First-principles data

With r2SCAN, we obtain for Ba4PdSi3 (Pmm2) a real part ε1 of the complex permittivity for 633 nm light of 5.5 and an imaginary part of the dielectric constant at a wavelength of 633 nm of 12.

Calculations on orthorhombic BaPd3Ge (Imma) with HSE06 yield a density of states N(E) averaged over approximately EF ± 0.4 eV of 0.352 states/eV per atom.

With GW (G0W0@r²SCAN), we obtain for triclinic Y3NbO7 (P-1) a calculated band gap of 5.00 eV.

Calculations on hexagonal calcium selenide (P63/mmc) with r2SCAN yield a net magnetization of 0.00 Bohr magnetons per atom.